Simulation summary

crystal & symmetry & theory & unit cell volume (hexagonal axes, Z = 3) [Å³] & volume per atom [Å³] \\
\hline
RbLaHf2O6 & R32, #155 & r2SCAN meta-GGA & 418.2 & 13.94 \\